Computed values

compound & symmetry & system & theory & result \\
\hline
Pt$_{2}$RuNb & P4/mmm & - & r²SCAN & number of electrons in occupied 4d states per Nb atom 4.0; centroid of the occupied Nb 4d PDOS (E$_{F}$ = 0) -3.67 eV; number of electrons in occupied 4d states per Ru atom 7.3; centroid of the occupied Ru 4d PDOS (E$_{F}$ = 0) -2.70 eV; number of electrons in occupied 5d states per Pt atom 8.8; centroid of the occupied Pt 5d PDOS (E$_{F}$ = 0) -4.34 eV \\
YTlFr$_{2}$Br$_{6}$ & Fm$\bar{3}$m & - & r2SCAN+rVV10 & convex hull distance ΔE$_{hull}$ 27 meV per atom; ρ 4.95 g/cc; formation energy per atom including spin-orbit coupling -1.852 eV atom⁻¹ \\
Ir$_{5}$WTa$_{4}$ & P4/mmm & - & r²SCAN & volume-normalized absorption cross section of a small nanosphere in water (400–700 nm) 8.3 μm²/μm³; volume-normalized absorption cross section of a small nanosphere in water (700–1350 nm) 8.0 μm²/μm³ \\
Zr$_{2}$NbTe$_{3}$SSe$_{2}$ & Cm & - & r2SCAN+D3(BJ) & bulk modulus K 31 GPa \\
InAgSc & P$\bar{6}$m2 & - & r²SCAN & ΔH$_{f}$ -0.39 eV atom⁻¹ \\
Au$_{2}$K$_{6}$IBr$_{3}$ & C2 & - & HISS & lowest zone-center optical phonon frequency (negative if imaginary) 32.00 1/cm \\
PdAgLa$_{2}$O$_{6}$ & P$\bar{1}$ & - & r²SCAN & number of electrons in occupied 4d states per Pd atom 7.9; centre of gravity of the occupied Pd 4d states with respect to the top of the valence band -3.88 eV; number of electrons in occupied 2p states per O atom 4.8; centre of gravity of the occupied O 2p states with respect to the top of the valence band -2.74 eV \\
SrMgIr2Si & P4/nmm & - & r²SCAN & T$_{c}$ assuming an effective Coulomb repulsion μ* of 0.10 0.00 K; T$_{c}$ assuming an effective Coulomb repulsion μ* of 0.16 0.00 K \\
In$_{2}$GeS$_{4}$ & Pnma & negative charge carriers (e⁻) & HSE06 + SOC & (S²σ/τ)_max at T = 600 K subject to abs(S) ≥ 100 μV/K 6.1 ×10¹⁰ W/(m K² s); (S²σ/τ)_max at T = 900 K subject to abs(S) ≥ 100 μV/K 12 ×10¹⁰ W/(m K² s) \\
Al$_{2}$CoRu$_{2}$ & I4/mmm & - & r²SCAN & a 3.080 Å; lattice parameter c 14.02 Å; ρ 7.864 g/cc; average distance from each atom to its closest neighbor 2.530 Å; shortest interatomic distance 2.506 Å \\
Li2YPaSe4 & P2/m & - & r²SCAN & ΔH$_{f}$ -1.71 eV atom⁻¹ \\
HfBa$_{2}$Se$_{4}$ & I4/mmm & - & PBEsol+D3(BJ) & volume per atom 29.1 Å^3/atom \\
Sn$_{3}$Cs$_{2}$Sb$_{2}$S$_{10}$ & P2$_{1}$/c & - & r2SCAN+rVV10 & vibrational Helmholtz free energy at 50 K 32 meV per atom; vibrational Helmholtz free energy at 100 K 26 meV per atom; vibrational Helmholtz free energy at 200 K 4 meV per atom; vibrational Helmholtz free energy at 298 K -29 meV per atom; vibrational Helmholtz free energy at 600 K -171 meV per atom; vibrational Helmholtz free energy at 1000 K -419 meV per atom \\
RhTa$_{6}$Ti & Amm2 & - & r²SCAN & volume-normalized absorption cross section of a small nanosphere in water (400–700 nm) 14 μm²/μm³; volume-normalized absorption cross section of a small nanosphere in water (700–1350 nm) 4.0 μm²/μm³ \\
La$_{5}$Si$_{3}$ & P6$_{3}$/mcm & - & r²SCAN & magnetic Curie temperature 155 K; T$_{MF}$ 272 K; paramagnetic Curie–Weiss temperature 256 K; magnon bandwidth W 688 meV \\
RhAgF$_{6}$ & P$\bar{1}$ & - & r²SCAN & convex hull distance ΔE$_{hull}$ 0.0 meV per atom; crystal binding energy relative to isolated atoms 3.29 eV atom⁻¹; ρ 5.01 g/cc \\
LaMgNi2Ge2 & P-3m1 & - & linear response in r2SCAN & r2SCAN electron-phonon coupling strength 1.08 \\
MgCaLiSiN$_{3}$ & C2/m & holes in the valence band & r2SCAN + SOC & thermopower at 900 K for a doping level of 1e+18 cm⁻³ 712 μV/K; thermopower at 900 K for a doping level of 1e+19 cm⁻³ 514 μV/K; thermopower at 900 K for a doping level of 1e+20 cm⁻³ 319 μV/K; thermopower at 900 K for a doping level of 1e+21 cm⁻³ 143 μV/K \\
Cr$_{2}$LaSi$_{2}$C & P4/mmm & - & r²SCAN & ε″ (interband, 3 eV) 15; ε″ (interband, 5 eV) 10 \\
Hf5NbN6 & C2/m & - & r²SCAN & visible light transmittance of a 10 nm film 38 %; energy width ΔE of the hyperbolic window 0.00 eV; ⟨ε$_{2}$^inter⟩ (800–2500 nm) 63 \\
Gd$_{2}$O$_{3}$(110)/CaPtO$_{3}$(110) & - & - & r2SCAN+rVV10 & work of separation W$_{sep}$ 2.20 J/m^2; minimum distance across the interface d$_{min}$ 2.02 Å; interfacial dipole energy -2.04 eV \\
Ga$_{2}$AsP(001) [zincblende (100)] on SrMg$_{2}$Sb$_{2}$(0001) & - & - & r2SCAN+rVV10 with HSE06 band edges & valence band step from SrMg$_{2}$Sb$_{2}$ to Ga$_{2}$AsP -0.18 eV; conduction band step from SrMg$_{2}$Sb$_{2}$ to Ga$_{2}$AsP 0.29 eV \\
C6H12N2S2 & P21/c & - & r2SCAN+rVV10 & m$_{e}$* (4° from a*) 1.2 m₀; effective electron mass in the b direction 3.4 m₀; m$_{e}$* (4° from [001]) 11 m₀ \\
Mg$_{2}$Sc$_{6}$CN & Fm$\bar{3}$m & - & r²SCAN & mean Bader effective charge Q$_{B}$ of Sc 1.25 e; mean Bader effective charge Q$_{B}$ of Mg -1.43 e; mean Bader effective charge Q$_{B}$ of C -2.51 e; mean Bader effective charge Q$_{B}$ of N -2.11 e \\